DFT results

formula; symmetry; case; functional; remark; result
triclinic silver dimolybdate (Ag2Mo2O7); P-1; V_Mo defect, Wyckoff site 2i, x = 0.33, y = 0.32, z = 0.75; HSE06 hybrid DFT; -; "charge-state transition level (0/−) referenced to the VBM 0.30 eV; charge-state transition level (0/−) under the CBM 2.78 eV; charge-state transition level (−/2−) referenced to the VBM 1.48 eV; charge-state transition level (−/2−) under the CBM 1.61 eV; charge-state transition level (2−/5−) referenced to the VBM 2.52 eV; charge-state transition level (2−/5−) under the CBM 0.56 eV"
wurtzite-stannite Cu2MgSiS4; -; Si_Mg defect; HSE06 hybrid DFT; further charges may be stable; "charge-state transition level (2+/+) referenced to the VBM 0.88 eV; charge-state transition level (2+/+) under the CBM 2.19 eV; charge-state transition level (+/0) referenced to the VBM 0.92 eV; charge-state transition level (+/0) under the CBM 2.15 eV; charge-state transition level (0/2−) referenced to the VBM 2.54 eV; charge-state transition level (0/2−) under the CBM 0.52 eV"
B-Ta2O5; C2/c; Al on Ta's site; HSE06 hybrid DFT; further charges may be stable; "charge-state transition level (0/−) referenced to the VBM 1.12 eV; charge-state transition level (0/−) under the CBM 3.58 eV; charge-state transition level (−/2−) referenced to the VBM 1.26 eV; charge-state transition level (−/2−) under the CBM 3.44 eV"
monoclinic Sr3B2S6; C2/c; B_S defect, Wyckoff position 8f (0.22, 0.31, 0.78); r2SCAN with HSE06 band edges; further charges may be stable; "charge-state transition level (3+/2+) referenced to the VBM 0.55 eV; charge-state transition level (3+/2+) under the CBM 2.75 eV"